DFT results

Pd2Au3Sn2 [C2/m]
functional: DFT (r2SCAN)
main component V_zz of the EFG tensor at Pd: -4.03 ×10²¹ V/m²
Pd quadrupolar asymmetry parameter η_Q: 0.10
absolute value of the nuclear quadrupole coupling constant of palladium: 64.3 MHz
highest ν_NQR(Pd): 19.2 MHz
main component V_zz of the EFG tensor at Sn: -13.3 ×10²¹ V/m²
Sn quadrupolar asymmetry parameter η_Q: 0.22